DFT results

When CsRbLi2Zn2O4 in C222 is calculated with r2SCAN+D3(BJ)-ATM, the Γ-point frequency of the computational cell's topmost phonon branch is 567.7 cm-1 and the alloy formation enthalpy from the I4̄m2 parent compounds RbLiZnO₂ and CsLiZnO₂ is 1.729 meV per atom.
When AgScAu₂Si₂ in Amm2 is calculated with PET-MAD-S 1.6 (machine-learned potential), the Γ-point frequency of the computational cell's topmost phonon branch is 360.2 cm-1.